| Formula | Space group | Case | Theory | Remark | Result |
|---|---|---|---|---|---|
| Zr4SrN6 | Cmcm, No. 63 | - | r²SCAN | - | elastic shear modulus 107 GPa; modulus of elasticity 269 GPa; Poisson's ratio 0.26; D_calc 6.03 g/cc; hydrostatic bulk modulus 184 GPa; universal anisotropy factor AU 0.31 |
| ScGdO3 | R-3c, No. 167 | - | r²SCAN | - | formation energy per atom -3.73 eV atom⁻¹ |
| Be2Zn23S24 | P1, No. 1 | - | r²SCAN | - | V/N 19.3 Å³/atom |
| Cd4TeSe3 | P-43m, No. 215 | Te vacancy, at the allowed chemical potentials that minimize its formation energy | r2SCAN+rVV10 with HSE06 band edges | - | formation energy at the VBM for charge state +2 -0.02 eV; formation energy at the VBM for charge state +1 1.21 eV; formation energy at the VBM for charge state 0 1.46 eV; formation energy at the VBM for charge state -1 3.30 eV; formation energy at the VBM for charge state -2 5.26 eV |
| Rh7Hf4Si6 | Im-3m, No. 229 | - | r²SCAN | - | absorption cross section per particle volume (C_abs/V) for a small sphere immersed in water, 400 to 700 nm 9.4 μm²/μm³; absorption cross section per particle volume (C_abs/V) for a small sphere immersed in water, 700 to 1350 nm 2.3 μm²/μm³ |
| Be12W | I4/mmm, No. 139 | - | r²SCAN | - | formation energy per atom -0.10 eV atom⁻¹ |
| Sc2Se3 | R-3c, No. 167 | - | r²SCAN | - | second-order elastic constant C11 110 GPa; second-order elastic constant C12 50.6 GPa; second-order elastic constant C13 52.6 GPa; second-order elastic constant C33 116 GPa; second-order elastic constant C44 40.4 GPa; second-order elastic constant C14 -5.6 GPa |
| SnPd7As2Te2 | I4/mmm, No. 139 | - | r²SCAN | - | V/N 19.3 Å³/atom |
| Ir6Lu2YCa3 | Cmmm, No. 65 | - | HSE06 | - | wavenumber of the lowest-lying optical phonon at the Brillouin zone centre (negative if imaginary) 67.21 cm^-1 |
| InPt2Th | P63/mmc, No. 194 | - | r²SCAN | - | elastic shear modulus 43 GPa; modulus of elasticity 118 GPa |
| La2Pd2Si3 | Cmcm | - | r²SCAN | - | perceptual lightness L* 75; colour parameter a* -1; CIE 1976 b* coordinate 1; C* value in CIELAB color space 1 |
| film of tin dioxide (100) on Bi2Al4O9(010) | - | - | r2SCAN+rVV10 | - | work of separation 0.56 J m-2; d_min (film–substrate) 2.22 angstrom; interface dipole (ID) 1.54 eV |
| LaMgAgIn | F-43m | - | r²SCAN | - | La–Ag nearest-neighbor distance 3.19 angstrom; La–In nearest-neighbor distance 3.19 angstrom; Mg–Ag nearest-neighbor distance 3.19 angstrom |
| BiGa2Sr | P21/m, No. 11 | - | r2SCAN+rVV10 | - | second-order elastic constant C46 -1.7 GPa |
| Zn2Au2Mg | I4/mmm, No. 139 | - | r²SCAN | - | EFG tensor eigenvalue Vzz for Mg 1.69 ×10²¹ V/m²; Mg-site field-gradient asymmetry parameter 0.00; magnitude of the Mg quadrupole coupling constant 8.15 MHz; highest ν_NQR(Mg) 2.45 MHz; EFG tensor eigenvalue Vzz for Zn -0.83 ×10²¹ V/m²; Zn-site field-gradient asymmetry parameter 0.00 |
| MnBi2Tl3Se6 | C2/m, No. 12 | - | r2SCAN+rVV10 | - | plasma frequency 1.84 eV; r.m.s. Fermi speed 3.35 ×10⁵ m/s; ρ0λ product 52.2 ×10⁻¹⁶ Ω m²; minimum unscreened plasma frequency 1.74 eV; maximum plasma frequency 1.95 eV; best-axis ρλ 46.9 ×10⁻¹⁶ Ω m² |
| Nb3SrSe6 | P63/mcm, No. 193 | - | r2SCAN+rVV10 | - | spectral reflectance R(λ) at 450 nm 37 %; spectral reflectance R(λ) at 550 nm 39 %; spectral reflectance R(λ) at 633 nm 35 %; spectral reflectance R(λ) at 650 nm 35 % |
| a-Ge–Se–S (9 at.% Ge, 67 at.% Se and 24 at.% S) | - | - | r2SCAN+rVV10 | a learned potential made the glass | electronic contribution to the dielectric constant 6.36; static dielectric constant κ 7.52 |
| Co3YSi2 | P6/mmm, No. 191 | - | r²SCAN | - | interband part of Im ε(ω) at a photon energy of 3 eV 10; interband part of Im ε(ω) at a photon energy of 5 eV 8.6 |
| Ni2HfAs2 | P-3m1, No. 164 | - | PBEsol | - | wavenumber of the lowest-lying optical phonon at the Brillouin zone centre (negative if imaginary) 89.43 cm^-1 |
| Pt6ZrHf | P63/mmc, No. 194 | - | r²SCAN | - | absorption cross section per particle volume (C_abs/V) for a small sphere immersed in water, 400 to 700 nm 7.2 μm²/μm³; absorption cross section per particle volume (C_abs/V) for a small sphere immersed in water, 700 to 1350 nm 2.3 μm²/μm³ |
| AuY3O6 | P-1, No. 2 | holes | HSE06 + spin-orbit coupling | - | peak τ-scaled power factor σS²/τ at 300 K 12 ×10¹⁰ W/(m K² s); peak τ-scaled power factor σS²/τ at 600 K 23 ×10¹⁰ W/(m K² s); peak τ-scaled power factor σS²/τ at 900 K 25 ×10¹⁰ W/(m K² s) |
| VMoS3Se | Pm, No. 6 | sheet, 1-layer slab | rVV10 | - | cleavage energy Ecl 0.48 J m-2 |
| Ni2RhW | I4/mmm, No. 139 | - | r²SCAN | - | unit cell dimension a 3.658 angstrom; cell parameter along the c axis 7.472 angstrom; D_calc 13.42 g/cc; nearest-neighbor distance averaged over all atoms 2.587 angstrom; shortest W–X distance (X in the first shell) 2.587 angstrom; longest W–X distance (X = first-shell neighbor) 2.614 angstrom |
| Sn3Te4 | C2/m, No. 12 | under 4.5 GPa pressure | mBEEF | - | calculated band gap 0.00 eV |
| antiperovskite K3OBr | - | - | r2SCAN+rVV10 | - | energy offset between the first and second valence bands 0.00 eV |
| C18H12N4O4 | P-1, No. 2 | - | r2SCAN+rVV10 | - | calculated minimum direct band gap 3.31 eV |
| PuSr2S4 | Pbam, No. 55 | - | r2SCAN+rVV10 | - | net magnetic moment μ 0.57 Bohr magnetons per atom |
| TcSe2O6 | P21/c, No. 14 | - | r²SCAN | - | energy above the convex hull 0.0 meV atom⁻¹; E_coh per atom 4.22 eV atom⁻¹; D_calc 4.08 g/cc |
| (H3O)Cl | R3m | - | r2SCAN+rVV10 | - | me* (DOS) 0.42 m_e; effective DOS Nc (T = 300 K) 6.9e+18 per cm³; E_CB2 − E_CB1 3.61 eV; hole effective mass mh* 2.3 m_e; effective hole mass for density of states calculations 2.2 m_e; hole effective density of states (Nv) at 300 K 8.4e+19 per cm³ |
| MgP4 | P21/c, No. 14 | - | r²SCAN | without LO-TO splitting | maximum zone-center phonon frequency (no LO-TO splitting) 490 cm^-1 |
| diamond cubic Si | - | monovacancy next to substitutional C | r²SCAN | the host may rearrange around v_Si(-2) | E_bind (positive = bound) for C(Si)^0 + V(Si)^-2 ⇌ (C(Si)–V(Si))^-2 0.52 eV |